DFT results

barium plutonium oxide (Ba5Pu2O12) (P-1); r²SCAN+U; formation enthalpy -2.81 eV per atom
CaPb2UO6 (P21/c); r²SCAN + spin-orbit coupling; Seebeck coefficient S of the undoped material at 900 K 957 μV K⁻¹